First-principles data

With r2SCAN meta-GGA, we obtain for PtSnO4 [I41md] a total magnetic moment of 0.00 μB per formula unit.
Calculations on hexagonal ZrHS [P-6m2] with r2SCAN meta-GGA yield a total magnetic moment of 0.00 μB per formula unit.
With HSE06 hybrid DFT, we obtain for orthorhombic Hf2ZrVN4 [Pmmm] (remark: another spin order may be lower) a total magnetic moment of 2.09 μB per formula unit.
Calculations on trigonal Fe9Al2Ga [P-3m1] with r2SCAN meta-GGA (remark: another spin order may be lower) yield a total magnetic moment of 21.66 μB per formula unit.
With DFT (PBEsol), we obtain for L12 Fe3Pd [Pm-3m] a total magnetic moment of 8.35 μB per formula unit.
With r2SCAN+rVV10, we obtain for Cs2NiI4 [I4/mmm] a total magnetic moment of 0.00 μB per formula unit.
With optB88-vdW, we obtain for CoAg2Al2 [I4mm] a total magnetic moment of 0.44 μB per formula unit.
With r2SCAN+U, we obtain for monoclinic PbCoSiO4 [P2_1] (remark: the magnetic order is undecided) a total magnetic moment of 0.00 μB per formula unit.